First-principles data

At the r²SCAN level, CrCoIr₆ [P4/mmm] shows a rigidity modulus of 197 GPa, a modulus of elasticity of 488 GPa, a Poisson's ratio (μ) of 0.24, a calculated density of 19.2 g/cm^3, an incompressibility K of 311 GPa and a universal elastic anisotropy index of 0.34. At the r2SCAN+rVV10 level, Ba₂TiSe₄ [P2₁/m] shows a rigidity modulus of 14.2 GPa, a modulus of elasticity of 37.1 GPa, a Poisson's ratio (μ) of 0.30, a calculated density of 4.89 g/cm^3, an incompressibility K of 28.8 GPa and a universal elastic anisotropy index of 2.3. According to r2SCAN+D4, Hf2GeTe2 [P63/mmc] has a rigidity modulus of 24 GPa and a modulus of elasticity of 60 GPa. At the r²SCAN level, CaScIn₆ [P4/mmm] shows a rigidity modulus of 25.6 GPa, a modulus of elasticity of 65.8 GPa, a Poisson's ratio (μ) of 0.29, a calculated density of 6.68 g/cm^3, an incompressibility K of 51.6 GPa and a universal elastic anisotropy index of 0.04. At the r2SCAN+rVV10 level, C8H24Cu5N34 [P-1] shows a rigidity modulus of 7.2 GPa, a modulus of elasticity of 18.9 GPa, a Poisson's ratio (μ) of 0.31, a calculated density of 2.14 g/cm^3, an incompressibility K of 16.2 GPa and a universal elastic anisotropy index of 1.8. At the r2SCAN+rVV10 level, InAl₄Te₇ [Pmn2₁] shows a rigidity modulus of 12.4 GPa, a modulus of elasticity of 30.7 GPa, a Poisson's ratio (μ) of 0.24, a calculated density of 4.54 g/cm^3, an incompressibility K of 19.6 GPa and a universal elastic anisotropy index of 0.97. At the r2SCAN+rVV10 level, Ti₄NbTe₈ [C2/m] shows a rigidity modulus of 30.8 GPa, a modulus of elasticity of 77.2 GPa, a Poisson's ratio (μ) of 0.25, a calculated density of 6.39 g/cm^3, an incompressibility K of 51.5 GPa and a universal elastic anisotropy index of 0.68. At the r²SCAN level, IrAu₄Zn₅ [P4/mmm] shows a rigidity modulus of 34.0 GPa, a modulus of elasticity of 94.7 GPa, a Poisson's ratio (μ) of 0.39, a calculated density of 14.3 g/cm^3, an incompressibility K of 148 GPa and a universal elastic anisotropy index of 3.1. At the r²SCAN level, Sc8HfZr2 [C2/m] shows a rigidity modulus of 29.0 GPa, a modulus of elasticity of 74.6 GPa, a Poisson's ratio (μ) of 0.29, a calculated density of 4.47 g/cm^3, an incompressibility K of 58.5 GPa and a universal elastic anisotropy index of 1.2. According to r2SCAN+U, Ba2CrWO6 [I4/mmm] has a rigidity modulus of 69.7 GPa, a modulus of elasticity of 177 GPa, a Poisson's ratio (μ) of 0.27, a calculated density of 7.29 g/cm^3, an incompressibility K of 120 GPa and a universal elastic anisotropy index of 0.51. At the r²SCAN level, TiTaSb [I4/mmm] shows a rigidity modulus of 44 GPa and a modulus of elasticity of 117 GPa.